First-principles data

Ga₂PSb in P3m1, ordered, space group P3m1, 25% unlike pairs
functional: GGA-PBEsol
volume per atom: 24.2 A^3/atom

Ir₆NiRu in Cmmm, (001) biaxial strain, ε = +2.4%
functional: MACE-MPA-0 (machine-learned potential)
volume per atom: 14.5 A^3/atom

NbNiB₃ in Cmcm
functional: r²SCAN
volume per atom: 8.8 A^3/atom

Ir3Ge5 in P21/c
functional: r²SCAN
volume per atom: 16.5 A^3/atom